ordered BeGe0.5Si0.5P2 (I-4)
functional: DFT (r2SCAN)
electron Frohlich coupling: 0.117
electron polaron binding: 6.6 meV
electron polaron mass: 0.35 m_e
hole Frohlich coupling: 0.136
hole polaron binding: 7.7 meV
hole polaron mass: 0.43 m_e

zincblende cadmium(II) telluride (F-43m), nearest-neighbor As_Te–As_Te pair
functional: hybrid DFT (HSE06)
remark: the host may rearrange around As_Te–As_Te(0)
binding energy (positive if they attract) (between neutral defects): 0.45 eV

Mn6C2O (Cmmm)
functional: DFT (r2SCAN)
density: 6.061 g/cm³
mean distance to the nearest neighbour: 1.972 Å
lattice constant a: 6.517 Å
lattice constant b: 7.034 Å
lattice constant c: 8.836 Å

Sr3GaSn2 (Pnma)
functional: DFT (r2SCAN)
formation energy: -0.7 eV/atom

Cu3(SeO3)2Cl2 (C2/m)
functional: r2SCAN+rVV10 and HSE06
electronic permittivity: 3.80
ionic permittivity: 9.62
refractive index: 1.95
birefringence: 0.251
reflectance below the gap: 0.103
electronic polarisability: 22.5 Å³ per formula unit

BaNb3O7N (Cm)
functional: r2SCAN+SOC
valence spin splitting: 8 meV
conduction spin splitting: 0.00 meV

TaPd8 (I4/mmm), (100) surface plane, 12.4-Å-thick slab
functional: DFT (r2SCAN)
mean distance to the nearest neighbour: 2.695 Å
distance between the film's outermost nuclei: 10.96 Å
shortest distance between two atoms: 2.664 Å

TiRuSi (Pnma)
functional: r2SCAN+SOC
remark: The undoped crystal's own electrons and holes change the coefficient by 10 μV/K or more up to 10²¹ per cm³ at 300 K, up to 10²¹ at 600 K and up to 10²¹ at 900 K, and the second set's often at heavier doping and lower temperature too. Those values, of which some even have their sign reversed, hang on the overlap, and on giving electrons and holes the same relaxation time. HSE06 gives these bands no gap
undoped Seebeck coefficient (c, 300 K): -19 μV/K
undoped Seebeck coefficient (c, 600 K): -17 μV/K
undoped Seebeck coefficient (c, 900 K): -16 μV/K

ScFe2SnO6 (R3)
functional: HSE03
largest spin moment on one atom: 4.102 μB

W2Nb (Cmcm), (100) in-plane biaxial strain of -2.4%
functional: DFT (PBEsol)
lowest optical phonon at the zone centre (negative if imaginary): 125.0 cm⁻¹

AlAsO4 (I-4), at 600 K
functional: DFT (r2SCAN)
cubic forces at classical thermal displacements percent of harmonic: 20

RaSrCuO3 (C2/m)
functional: DFT (r2SCAN)
energy above hull: 16 meV/atom
cohesive energy: 4.77 eV/atom
density: 7.19 g/cm³
formation energy with spin-orbit coupling: -2.157 eV/atom

Ba5Pt (Pmma)
functional: DFT (r2SCAN)
states at the Fermi level per eV per atom of its element (Ba 5d): 0.86
states at the Fermi level per eV per atom of its element (Pt 5d): 0.11

lanthanum yttriate (Imma)
functional: DFT (r2SCAN)
bulk over shear modulus: 2.27
longitudinal sound speed: 6.04 km/s
transverse sound speed: 3.18 km/s
mean sound speed: 3.56 km/s
Debye temperature: 425 K
minimum lattice thermal conductivity: 1.1 W/(m K)

La3AgIn2 (P-3m1)
functional: DFT (r2SCAN)
mean Bader basin volume (La): 26.2 Å³
mean Bader basin volume (Ag): 30.7 Å³
mean Bader basin volume (In): 36.1 Å³

B19 TiPt, (110) surface plane, 4.7-Å-thick slab
functional: PET-MAD-S 1.6 (machine-learned potential)
surface energy: 1.4 J/m2

MoSeS (P-3m1), S on Mo's site
functional: hybrid DFT (HSE06)
transition level above valence band (0/-1): 0.72 eV
transition level below conduction band (0/-1): 0.58 eV

BaMg3Ag (P2_1/m)
functional: DFT (r2SCAN)
colour CIELAB (L*): 86
colour CIELAB (a*): 0.00
colour CIELAB (b*): 1
colour CIELAB (C*): 1

Ca3TeS2 (P-3m1)
functional: hybrid DFT (HSE06)
calculated band gap: 2.0 eV

Na4AgTeO6 (C2/c)
functional: DFT (r2SCAN)
energy above hull: 0.0 meV/atom
cohesive energy: 3.67 eV/atom
density: 4.74 g/cm³
formation energy with spin-orbit coupling: -1.454 eV/atom

MnPdGe (Pnma)
functional: DFT (r2SCAN)
density: 8.38 g/cm³
cohesive energy: 4.12 eV/atom
states at Fermi level: 0.463 per eV per atom

Rb2CdPb (Cmcm)
functional: HSE06+D3
volume: 40 Å³/atom

zircon (ZrSiO4), nearest-neighbor P_Si–P_Si pair
functional: PBE0
remark: some electrons of P_Si–P_Si(-4) may be the host's own; P_Si–P_Si(-4) may not be converged
transition level above valence band (-2/-4): 6.55 eV

Mn2Fe2NiIrGa2 (P-4m2)
functional: DFT (r2SCAN)
calculated band gap: 0.0 eV

Si(100)/BaSi6 interface, with segregated Sn
functional: DFT (r2SCAN)
interface energy: 0.13 J/m²

Nd2Fe2O3Se2 (I4/mmm)
functional: DFT (r2SCAN)
electrons per atom (filled shells, Nd 5d): 1.3
band centre from the valence band top (filled shells, Nd 5d): -4.13 eV
electrons per atom (filled shells, Fe 3d): 6.3
band centre from the valence band top (filled shells, Fe 3d): -3.12 eV
electrons per atom (filled shells, O 2p): 4.9
band centre from the valence band top (filled shells, O 2p): -4.18 eV

LaAcCu2O6 (R32)
functional: r2SCAN+U
volume: 12 Å³/atom

Cu4ZnAl (C2/m), -0.75% biaxial strain in the (100) plane
functional: hybrid DFT (HSE06)
volume: 13 Å³/atom

NaAgF6 (R-3)
functional: DFT (r2SCAN)
elastic constant (C11): 30.3 GPa
elastic constant (C12): 8.3 GPa
elastic constant (C13): 15.3 GPa
elastic constant (C33): 33.4 GPa
elastic constant (C44): 16.8 GPa
elastic constant (C14): -6.9 GPa

VFeGe (C2/m)
functional: DFT (r2SCAN)
states at the Fermi level per eV per atom of its element (V 3d): 0.91
states at the Fermi level per eV per atom of its element (Fe 3d): 0.68
states at the Fermi level per eV per atom of its element (Ge 4s): 0.015
states at the Fermi level per eV per atom of its element (Ge 4p): 0.12

diindium selenide (P-3m1), lattice parameters set to In2Te values
functional: HSEsol+SOC
remark: doubtful
mean Fermi velocity: 5.256 10⁵ m/s

C13H18BrNO (P2_1)
functional: r2SCAN+rVV10 shifted to the HSE06 gap
refractive index at long wavelengths: 1.69
electronic permittivity: 2.87
refractive index at 589 nm: 1.72
birefringence at long wavelengths: 0.129
birefringence at 589 nm: 0.144
Abbe number: 35